Computed values

Mg-Ir compound Mg<sub>6</sub>Ir in Cmcm by r2SCAN meta-GGA => elastic constant (C11) 95.6 GPa, elastic constant (C12) 34.6 GPa, elastic constant (C13) 38.6 GPa, elastic constant (C22) 89.6 GPa, elastic constant (C23) 45.3 GPa, elastic constant (C33) 90.9 GPa
Mg-Ir-Au compound Mg<sub>4</sub>Ir<sub>2</sub>Au in I4/mmm by r2SCAN meta-GGA => elastic constant (C11) 128 GPa, elastic constant (C12) 109 GPa, elastic constant (C13) 74.8 GPa, elastic constant (C33) 195 GPa, elastic constant (C44) 64.1 GPa, elastic constant (C66) 72.0 GPa
yttrium gold telluride Y<sub>7</sub>Au<sub>2</sub>Te<sub>2</sub> in Imm2 by r2SCAN meta-GGA => elastic constant (C11) 99.3 GPa, elastic constant (C12) 52.8 GPa, elastic constant (C13) 46.6 GPa, elastic constant (C22) 106 GPa, elastic constant (C23) 40.8 GPa, elastic constant (C33) 93.4 GPa
In-Ga-Sn compound In<sub>5</sub>Ga<sub>2</sub>Sn<sub>2</sub> in C2/m by r2SCAN meta-GGA => elastic constant (C44) 5.8 GPa, elastic constant (C55) 13.5 GPa, elastic constant (C66) 12.8 GPa, elastic constant (C15) -6.6 GPa, elastic constant (C25) -8.6 GPa, elastic constant (C35) -2.0 GPa
BSeS in P-1 by r²SCAN+rVV10 => elastic constant (C44) 9.7 GPa, elastic constant (C55) 21.7 GPa, elastic constant (C66) 5.1 GPa, elastic constant (C14) -3.3 GPa, elastic constant (C15) -5.9 GPa, elastic constant (C16) 0.3 GPa
silver manganese scandium sulfide Ag<sub>3</sub>MnSc<sub>3</sub>S<sub>8</sub> in R-3m by r2SCAN meta-GGA => elastic constant (C11) 127 GPa, elastic constant (C12) 43.6 GPa, elastic constant (C13) 48.4 GPa, elastic constant (C33) 90.9 GPa, elastic constant (C44) 2.9 GPa, elastic constant (C14) -1.9 GPa
CsLaFeZr<sub>6</sub>Cl<sub>18</sub> in P-31c by r²SCAN+rVV10 => elastic constant (C11) 36.4 GPa, elastic constant (C12) 13.6 GPa, elastic constant (C13) 13.3 GPa, elastic constant (C33) 38.6 GPa, elastic constant (C44) 10.2 GPa, elastic constant (C15) -2.0 GPa
Ca(NH<sub>3</sub>)<sub>2</sub>Cl<sub>2</sub> in Imma by r²SCAN+rVV10 => elastic constant (C44) 7.2 GPa, elastic constant (C55) 12.9 GPa, elastic constant (C66) 5.0 GPa
barium arsenide BaAs<sub>3</sub> in C2/m by r²SCAN+rVV10 => elastic constant (C44) 20.2 GPa, elastic constant (C55) 30.1 GPa, elastic constant (C66) 32.2 GPa, elastic constant (C15) -0.2 GPa, elastic constant (C25) -2.3 GPa, elastic constant (C35) 1.7 GPa
Cu3AsSeS3 in Cm by r2SCAN meta-GGA => elastic constant (C46) -0.1 GPa
AuSbTe in C2/c by r²SCAN+rVV10 => elastic constant (C11) 89.3 GPa, elastic constant (C12) 33.4 GPa, elastic constant (C13) 14.5 GPa, elastic constant (C22) 46.7 GPa, elastic constant (C23) 10.9 GPa, elastic constant (C33) 110 GPa
C<sub>22</sub>H<sub>24</sub>La<sub>2</sub>O<sub>16</sub> in P-1 by r²SCAN+rVV10 => elastic constant (C44) 10.8 GPa, elastic constant (C55) 1.2 GPa, elastic constant (C66) 6.6 GPa, elastic constant (C14) -4.0 GPa, elastic constant (C15) -2.8 GPa, elastic constant (C16) 0.4 GPa